First-principles data

SrCd2As2 [P-3m1] by AFQMC on cohesion (against r2SCAN) → change in cohesive energy on going from DFT to auxiliary-field QMC -0.10 eV/atom
magnesite (MgCO3) [R-3c] by AFQMC on cohesion (against r2SCAN) → change in cohesive energy on going from DFT to auxiliary-field QMC -0.07 eV/atom